Simulation summary

r²SCAN+rVV10 run on tetragonal ordered Hg0.75Cd0.25S(001) surface [I-42m], top layer a half layer of Hg, then 2 S, from the bulk band edges finished: surface IP = 5.67 eV
r²SCAN+U run on triclinic V2LuO6(011) surface [P-1], top layer O, then O, O and V, from the bulk band edges finished: surface IP = 6.12 eV